Computed values

At the HSE06 level, amorphous As–Sb–Te–S (5 at.% As, 24 at.% Sb, 45.4 at.% Te and 25.6 at.% S) (remark: a learned potential made the glass) shows a computed band gap excluding tail states of 1.418 eV.
According to r2SCAN+D3, amorphous Ga15Sb10Te75 (remark: a learned potential made the glass) has a computed band gap excluding tail states of 0.952 eV.
According to HSE06, amorphous Ge38As10Si10Se42 (remark: a learned potential made the glass) has a computed band gap excluding tail states of 1.873 eV.